When monoclinic W4Se3Te5 [Cm] is calculated with rev-vdW-DF2, the unit-cell volume is 570.8 Å³ and the number of formula units Z is 2. We ran PBEsol on tetragonal Ti2MnPbO6 [P4/mmm] and found that its conventional cell volume is 115.1 Å³, its number of formula units Z is 1 and its volume per atom is 11.51 Å³.